Compound	Symmetry	Theory	Remark	Result
rhombohedral CsGeBr3	R3m	HSE06 with spin–orbit coupling	-	intrinsic Seebeck coefficient at 900 K with DOS scattering 724 μV K⁻¹
Hg4Te2SeS	I-42m	r²SCAN with spin–orbit coupling	The undoped crystal's own electrons and holes change the coefficient by 10 μV/K or more up to 10¹⁹ per cm³ at 300 K, up to 10²⁰ at 600 K and up to 10²⁰ at 900 K, and the second set's often at heavier doping and lower temperature too. Those values, of which some even have their sign reversed, hang on the gap, and on giving electrons and holes the same relaxation time. r2SCAN usually makes a gap too narrow. HSE06 gives these bands no gap	intrinsic Seebeck coefficient at room temperature with DOS scattering -128 μV K⁻¹; intrinsic Seebeck coefficient at 600 K with DOS scattering -108 μV K⁻¹; intrinsic Seebeck coefficient at 900 K with DOS scattering -93 μV K⁻¹
rhombohedral Sb2Te3	-	r²SCAN with spin–orbit coupling	The undoped crystal's own electrons and holes change the coefficient by 10 μV/K or more up to 10¹⁸ per cm³ at 300 K, up to 10¹⁹ at 600 K and up to 10²⁰ at 900 K, and the second set's often at heavier doping and lower temperature too. Those values hang on the gap, and on giving electrons and holes the same relaxation time. r2SCAN usually makes a gap too narrow. HSE06 gives these bands a gap of 0.04 eV	intrinsic Seebeck coefficient at room temperature with DOS scattering -18 μV K⁻¹; intrinsic Seebeck coefficient at 600 K with DOS scattering -40 μV K⁻¹; intrinsic Seebeck coefficient at 900 K with DOS scattering -36 μV K⁻¹
copper vanadium oxide (Cu3VO4)	I-42m	r²SCAN with spin–orbit coupling	The undoped crystal's own electrons and holes change the coefficient by 10 μV/K or more up to 10²⁰ per cm³ at 600 K and up to 10²⁰ at 900 K, and the second set's often at heavier doping and lower temperature too. Those values, of which some even have their sign reversed, hang on the gap, and on giving electrons and holes the same relaxation time. r2SCAN usually makes a gap too narrow. HSE06 gives these bands a gap of 1.79 eV	intrinsic Seebeck coefficient at room temperature with DOS scattering -700 μV K⁻¹; intrinsic Seebeck coefficient at 600 K with DOS scattering -349 μV K⁻¹; intrinsic Seebeck coefficient at 900 K with DOS scattering -230 μV K⁻¹
barium calcium zinc phosphide (BaCaZnP2)	Cmc21	HSE06 with spin–orbit coupling	-	intrinsic Seebeck coefficient at 600 K with DOS scattering -734 μV K⁻¹; intrinsic Seebeck coefficient at 900 K with DOS scattering -530 μV K⁻¹
rubidium yttrium copper sulfide (RbY2CuS4)	Cmcm	r²SCAN with spin–orbit coupling	The undoped crystal's own electrons and holes change the coefficient by 10 μV/K or more up to 10¹⁸ per cm³ at 900 K, and the second set's often at heavier doping and lower temperature too. Those values hang on the gap, and on giving electrons and holes the same relaxation time. r2SCAN usually makes a gap too narrow	intrinsic Seebeck coefficient at 600 K with DOS scattering -869 μV K⁻¹; intrinsic Seebeck coefficient at 900 K with DOS scattering -649 μV K⁻¹
AsBiTe3	P21/m	HSE06 with spin–orbit coupling	-	intrinsic Seebeck coefficient at room temperature with DOS scattering -321 μV K⁻¹; intrinsic Seebeck coefficient at 600 K with DOS scattering -269 μV K⁻¹; intrinsic Seebeck coefficient at 900 K with DOS scattering -217 μV K⁻¹
O4Se4TiY4	C2/m	r²SCAN with spin–orbit coupling	The undoped crystal's own electrons and holes change the coefficient by 10 μV/K or more up to 10¹⁸ per cm³ at 600 K and up to 10²⁰ at 900 K, and the second set's often at heavier doping and lower temperature too. Those values, of which some even have their sign reversed, hang on the gap, and on giving electrons and holes the same relaxation time. r2SCAN usually makes a gap too narrow. HSE06 gives these bands a gap of 1.18 eV	intrinsic Seebeck coefficient at 600 K with DOS scattering -362 μV K⁻¹; intrinsic Seebeck coefficient at 900 K with DOS scattering -333 μV K⁻¹
TaSe3	P21/m	r²SCAN with spin–orbit coupling	The undoped crystal's own electrons and holes change the coefficient by 10 μV/K or more up to 10²⁰ per cm³ at 300 K, up to 10²¹ at 600 K and up to 10²¹ at 900 K, and the second set's often at heavier doping and lower temperature too. Those values hang on the overlap, and on giving electrons and holes the same relaxation time. r2SCAN can close a real gap. HSE06 gives these bands no gap	intrinsic Seebeck coefficient at room temperature with DOS scattering -52 μV K⁻¹; intrinsic Seebeck coefficient at 600 K with DOS scattering -73 μV K⁻¹; intrinsic Seebeck coefficient at 900 K with DOS scattering -75 μV K⁻¹
magnesium indium gallium telluride (MgInGaTe4)	I-4	HSE06 with spin–orbit coupling	-	intrinsic Seebeck coefficient at 900 K with DOS scattering -43 μV K⁻¹
K4CdAs2	R-3m	r²SCAN with spin–orbit coupling	The undoped crystal's own electrons and holes change the coefficient by 10 μV/K or more up to 10¹⁹ per cm³ at 900 K, and the second set's often at heavier doping and lower temperature too. Those values, of which some even have their sign reversed, hang on the gap, and on giving electrons and holes the same relaxation time. r2SCAN usually makes a gap too narrow. HSE06 gives these bands a gap of 1.28 eV	intrinsic Seebeck coefficient at 600 K with DOS scattering -786 μV K⁻¹; intrinsic Seebeck coefficient at 900 K with DOS scattering -510 μV K⁻¹
NaCl-type BiEr	-	r²SCAN with spin–orbit coupling	The undoped crystal's own electrons and holes change the coefficient by 10 μV/K or more up to 10²¹ per cm³ at 300 K, up to 10²¹ at 600 K and up to 10²¹ at 900 K, and the second set's often at heavier doping and lower temperature too. Those values, of which some even have their sign reversed, hang on the overlap, and on giving electrons and holes the same relaxation time. r2SCAN can close a real gap. In the DFT code and without spin-orbit coupling, HSE06 gives these bands no gap	intrinsic Seebeck coefficient at room temperature with DOS scattering 1 μV K⁻¹; intrinsic Seebeck coefficient at 600 K with DOS scattering 1 μV K⁻¹; intrinsic Seebeck coefficient at 900 K with DOS scattering 2 μV K⁻¹
ZrSnTe	P4/nmm	HSE06 with spin–orbit coupling	-	intrinsic Seebeck coefficient at 600 K with DOS scattering 34 μV K⁻¹; intrinsic Seebeck coefficient at 900 K with DOS scattering 44 μV K⁻¹
mercury cadmium sulfide (HgCdS2)	Pna21	r²SCAN with spin–orbit coupling	The undoped crystal's own electrons and holes change the coefficient by 10 μV/K or more up to 10¹⁹ per cm³ at 900 K, and the second set's often at heavier doping and lower temperature too. Those values hang on the gap, and on giving electrons and holes the same relaxation time. r2SCAN usually makes a gap too narrow. HSE06 gives these bands a gap of 1.33 eV	intrinsic Seebeck coefficient at 600 K with DOS scattering -576 μV K⁻¹; intrinsic Seebeck coefficient at 900 K with DOS scattering -371 μV K⁻¹
LaH3	Fm-3m	r²SCAN with spin–orbit coupling	The undoped crystal's own electrons and holes change the coefficient by 10 μV/K or more up to 10¹⁸ per cm³ at 300 K, up to 10¹⁹ at 600 K and up to 10²⁰ at 900 K, and the second set's often at heavier doping and lower temperature too. Those values hang on the gap, and on giving electrons and holes the same relaxation time. r2SCAN usually makes a gap too narrow. HSE06 gives these bands a gap of 0.21 eV	intrinsic Seebeck coefficient at room temperature with DOS scattering 195 μV K⁻¹; intrinsic Seebeck coefficient at 600 K with DOS scattering 134 μV K⁻¹; intrinsic Seebeck coefficient at 900 K with DOS scattering 110 μV K⁻¹
CdGaNO	Pca21	r²SCAN with spin–orbit coupling	The undoped crystal's own electrons and holes change the coefficient by 10 μV/K or more up to 10¹⁸ per cm³ at 900 K, and the second set's often at heavier doping and lower temperature too. Those values hang on the gap, and on giving electrons and holes the same relaxation time. r2SCAN usually makes a gap too narrow. HSE06 gives these bands a gap of 1.64 eV	intrinsic Seebeck coefficient at 600 K with DOS scattering -693 μV K⁻¹; intrinsic Seebeck coefficient at 900 K with DOS scattering -449 μV K⁻¹